DFT results

Within DFT-HSE06, bismuth oxytelluride (Bi2O2Te) [#139] is found to have a calculated bandgap energy of 0.30 eV.
hollandite KIr4O8 [C2/m] was studied in DFT-HSE06, where its calculated bandgap energy equals 0.00 eV.
Within HSE06+D3, carbon bisulfide (CS2) [#64] is found to have a calculated bandgap energy of 4.25 eV.
Within DFT-HSE06, SrPdCl6 [#148] is found to have a calculated bandgap energy of 2.62 eV.
a Sc5PdGa4(110) slab [#123] (9.4 Å thin film) was studied in WC, where its calculated bandgap energy equals 0.00 eV.
CaPd2PGe [#107] was studied in r2SCAN+rVV10, where its calculated bandgap energy equals 0.00 eV.
Within DFT-HSE06, ordered In0.2Al0.8As0.4Sb0.6 [#8] (uniaxial strain ∥ [010]: +2%) is found to have a calculated bandgap energy of 1.49 eV.
Cu2SiSe3 [#36] was studied in vdW-DF3-opt2, where its calculated bandgap energy equals 0.39 eV.
strontium molybdenum trioxide (SrMoO3) [#2] was studied in DFT-HSE06, where its calculated bandgap energy equals 1.14 eV.
Within DFT-HSE06, a randomly substituted solid solution of La0.875Y0.125VO4 [#141] is found to have a calculated bandgap energy of 4.57 eV.
Within DFT (LDA), tin monotelluride (SnTe) [#131] is found to have a calculated bandgap energy of 0.00 eV. Experimentally, SnTe (NaCl type, Fm-3m) has a band gap of 0.18 eV (at L).
SrPtGa2Si [#107] was studied in HISS, where its calculated bandgap energy equals 0.00 eV.